Simulation summary

vanadium tungsten oxide V2WO8 in Cm, point defect W_i | r2SCAN with HSE06 band edges (remark: further charges may be stable) | (6+/5+) defect level above the top of the valence band 2.21 eV | (6+/5+) defect level below the bottom of the conduction band 0.45 eV